Mg5Ag2 (Ibam); r2SCAN; elastic shear modulus: 15.2 GPa; E-modulus: 41.6 GPa; transverse contraction ratio: 0.37; density ρ: 3.95 g/cm^3; bulk modulus B: 52.8 GPa; elastic anisotropy index Aᵁ: 6.0